Ca(O2)Cl2 (C2/m)
functional: r2SCAN+rVV10
net moment: 0.00 μB per atom

hexagonal barium vanadium sulfide (P6_3/mmc)
functional: DFT-r2SCAN
net moment: 0.20 μB per atom

Th3Te (Pbcm)
functional: DFT-PBEsol
net moment: 0.00 μB per atom

NiCuAuSe (I4/mmm)
functional: r2SCAN+rVV10
net moment: 0.00 μB per atom

HfNbNi2 (R3m)
functional: DFT-r2SCAN
net moment: 0.00 μB per atom

LaMnN2 (Pmmn)
functional: DFT-r2SCAN
net moment: 0.00 μB per atom

FeRh4In5 (P4/mmm), in the FeCo4In5 lattice
functional: TM
remark: doubtful
net moment: 0.19 μB per atom

cubic nickel chromite
functional: optB86b-vdW
net moment: 0.14 μB per atom
experiment: saturation moment per atom 0.043 μB (spinel)

Nb3Al2O (P4_132)
functional: DFT-r2SCAN
net moment: 0.00 μB per atom

TiFe4Al (F-43m)
functional: DFT-r2SCAN
net moment: 1.18 μB per atom

Ni2Rh3Pt3 (Pmmm)
functional: DFT-r2SCAN
net moment: 0.51 μB per atom

RbCe2CuS4 (Cmcm)
functional: r2SCAN+rVV10
net moment: 0.00 μB per atom

LiGaCr4S8 (F-43m)
functional: DFT-r2SCAN
net moment: 0.00 μB per atom

TiWO5 (P4_2/mnm)
functional: r2SCAN+rVV10
net moment: 0.00 μB per atom

Ti3CoNi2Ga3 (P-6)
functional: DFT-r2SCAN
net moment: 0.02 μB per atom

NaBaMgGeN3 (C2/m)
functional: DFT-r2SCAN
net moment: 0.00 μB per atom

LiNd2OsO6 (P21/c)
functional: DFT-r2SCAN
remark: 4f moments left out
net moment: 0.00 μB per atom

Li2AgNpCl8 (P-1)
functional: r2SCAN+U
net moment: 0.17 μB per atom

EuUTe4 (Imm2)
functional: r2SCAN+rVV10
net moment: 0.00 μB per atom

Ru2CoNi2Al3 (R3m), +2% uniaxial strain parallel to [1-100]
functional: DFT-r2SCAN
net moment: 0.36 μB per atom

SrLaRu2O6 (Pmn2_1)
functional: DFT-r2SCAN
net moment: 0.30 μB per atom

Al4Ge3Sb4SiO24 (Cmm2)
functional: r2SCAN+rVV10
net moment: 0.00 μB per atom

FePd3 (P4/mmm)
functional: DFT-HSE06
net moment: 0.06 μB per atom
experiment: FePd3 (Cu3Au type, Pm-3m): saturation moment per atom 1.1 μB (atomically ordered, low temperature)

Y5C3P (P2_1/m)
functional: DFT-r2SCAN
net moment: 0.16 μB per atom

MoRh4Pt7 (P-1)
functional: DFT-r2SCAN
net moment: 0.00 μB per atom

Tl2CdPuSe4 (P2/m)
functional: r2SCAN+rVV10
net moment: 0.00 μB per atom

CaGeTe2 (P4/mmm)
functional: r2SCAN+rVV10
net moment: 0.00 μB per atom

Ba2ScBi2 (Ibam)
functional: r2SCAN+rVV10
net moment: 0.00 μB per atom

Ca2PdInO6 (P2_1/c)
functional: DFT-r2SCAN
net moment: 0.10 μB per atom

UCoP2 (P4/nmm)
functional: DFT-r2SCAN
net moment: 0.62 μB per atom

Ca3La2Ir3O14 (C2/m)
functional: DFT-r2SCAN
net moment: 0.00 μB per atom

CoAu7 (Fm-3m)
functional: DFT-r2SCAN
remark: not the ground state; doubtful
net moment: 0.26 μB per atom